Computed values

Calculations on Tm2Ni2Al (No. 71) with r2SCAN yield a G of 42.4 GPa, a Young's modulus of 112 GPa, a Poisson's ratio of 0.32, a volumetric mass density of 9.00 g/cm3, a bulk modulus (K) of 103 GPa and a universal elastic anisotropy (AU) of 0.62.
Calculations on Y3Hf3Rh9Si2 (P-62m) with r2SCAN yield a G of 75.7 GPa, a Young's modulus of 198 GPa, a Poisson's ratio of 0.31, a volumetric mass density of 10.2 g/cm3, a bulk modulus (K) of 171 GPa and a universal elastic anisotropy (AU) of 0.03.
Calculations on BaIrGe (No. 129) with r2SCAN yield a G of 21 GPa and a Young's modulus of 52 GPa.
Calculations on NbOsSb (No. 216) with r2SCAN yield a G of 79.5 GPa, a Young's modulus of 210 GPa, a Poisson's ratio of 0.32, a volumetric mass density of 11.3 g/cm3, a bulk modulus (K) of 196 GPa and a universal elastic anisotropy (AU) of 0.00.
Calculations on KSr2BiTi4O12 (No. 25) with r2SCAN yield a G of 74 GPa and a Young's modulus of 184 GPa.
With PBEsol, we obtain for Mg2Al7 (No. 162) a G of 30 GPa and a Young's modulus of 79 GPa.
With r2SCAN+rVV10, we obtain for C12H13NO (No. 4) a G of 5.8 GPa, a Young's modulus of 15.0 GPa, a Poisson's ratio of 0.30, a volumetric mass density of 1.34 g/cm3, a bulk modulus (K) of 12.2 GPa and a universal elastic anisotropy (AU) of 0.95.
With r2SCAN, we obtain for Th3SeS2 (No. 164) a G of 38 GPa and a Young's modulus of 102 GPa.
Calculations on YAu4Zn3 (R-3m) with r2SCAN yield a G of 28.1 GPa, a Young's modulus of 77.7 GPa, a Poisson's ratio of 0.38, a volumetric mass density of 12.4 g/cm3, a bulk modulus (K) of 106 GPa and a universal elastic anisotropy (AU) of 1.9.
With r2SCAN, we obtain for Zr2CoCuSn2 (No. 156) a G of 69 GPa and a Young's modulus of 173 GPa.
Calculations on Ba2ThMg2Bi4 (No. 12) with r2SCAN+rVV10 yield a G of 23.1 GPa, a Young's modulus of 57.9 GPa, a Poisson's ratio of 0.26, a volumetric mass density of 7.33 g/cm3, a bulk modulus (K) of 39.3 GPa and a universal elastic anisotropy (AU) of 0.19.
With r2SCAN, we obtain for SrHgO2 (R-3m) a G of 13.8 GPa, a Young's modulus of 38.7 GPa, a Poisson's ratio of 0.40, a volumetric mass density of 6.58 g/cm3, a bulk modulus (K) of 56.4 GPa and a universal elastic anisotropy (AU) of 9.7.
With r2SCAN, we obtain for TiCu4Ag (No. 216) a G of 68.5 GPa, a Young's modulus of 179 GPa, a Poisson's ratio of 0.31, a volumetric mass density of 8.62 g/cm3, a bulk modulus (K) of 153 GPa and a universal elastic anisotropy (AU) of 0.08.
Calculations on In2(BF4)F (No. 8) with r2SCAN+rVV10 yield a G of 13.4 GPa, a Young's modulus of 34.8 GPa, a Poisson's ratio of 0.30, a volumetric mass density of 4.29 g/cm3, a bulk modulus (K) of 28.5 GPa and a universal elastic anisotropy (AU) of 2.6.
With r2SCAN, we obtain for Bi2MgO5 (No. 63) a G of 40.3 GPa, a Young's modulus of 107 GPa, a Poisson's ratio of 0.33, a volumetric mass density of 7.02 g/cm3, a bulk modulus (K) of 105 GPa and a universal elastic anisotropy (AU) of 0.85.
With r2SCAN, we obtain for Zr3Au4Ga2 (No. 12) a G of 60.5 GPa, a Young's modulus of 159 GPa, a Poisson's ratio of 0.31, a volumetric mass density of 12.2 g/cm3, a bulk modulus (K) of 136 GPa and a universal elastic anisotropy (AU) of 0.37.